Computed values

[r2SCAN meta-GGA] CrRh9Pt2 (P4/mmm): mean spins within spheres (Cr) = 2.56 μB
[r2SCAN meta-GGA] Ti4FeRh3 (P4/mmm): mean spins within spheres (Fe) = 1.70 μB